Simulation summary

orthorhombic WVB2 (Pmc2_1) by DFT-r2SCAN → ⟨q_Bader⟩(V) 1.18 e, ⟨q_Bader⟩(W) 0.70 e, ⟨q_Bader⟩(B) -0.94 e
AcHCl2 (P21/m) by DFT-r2SCAN → ⟨q_Bader⟩(Ac) 2.20 e, ⟨q_Bader⟩(H) -0.67 e, ⟨q_Bader⟩(Cl) -0.77 e